First-principles data

Formula & Space group & Theory & Result \\
\hline
Cs$_{4}$Si$_{2}$As$_{3}$P & Cm & r²SCANh & volume of the unit cell 706.1 Å³; number of formula units Z 2 \\
V$_{3}$P & Pm-3n & GGA-PBEsol & cell volume V 95.33 Å³; number of atoms in the cell 8 \\
SnGe$_{3}$ & R3m & HISS & conventional cell volume (hexagonal axes) 607.2 Å³; number of formula units Z 6; volume per atom 25.30 Å³ \\
dolomite-type MgSrC$_{2}$O$_{6}$ & - & SevenNet-l3i5 (machine-learned potential) & volume of the conventional unit cell (hexagonal axes, Z = 3) 356.7 Å³; volume per atom 11.89 Å³ \\
Mo$_{4}$Al$_{2}$O$_{9}$ & P-3c1 & r²SCAN+U & cell volume V 321.9 Å³; number of formula units Z 2 \\
AlNi$_{2}$Si & Fm-3m & r²SCAN+rVV10 & volume of the unit cell (16 atoms) 177.5 Å³; volume per atom 11.09 Å³ \\
SrPa2O6 & P-3m1 & r²SCAN & conventional cell volume 126.1 Å³; number of formula units Z 1 \\
trigonal ZrLi$_{2}$F$_{6}$ & - & r²SCAN & cell volume (Z = 1) 98.54 Å³ \\
NiTa$_{7}$ & I4/mmm & MACE-MPA-0 (machine-learned potential) & conventional cell volume (Z = 2) 275.9 Å³ \\
Pd4Pt4SiGe3 & I4mm & r²SCAN & volume of the unit cell 376.5 Å³; number of formula units Z 2 \\
Sr4MgIn3 & R-3m & r²SCAN & unit cell volume (hexagonal axes) 816.2 Å³; number of atoms in the cell 24 \\
Nb2Mo2AgCu3 & P4mm & SG4 & volume of the unit cell 119.3 Å³; number of formula units Z 1 \\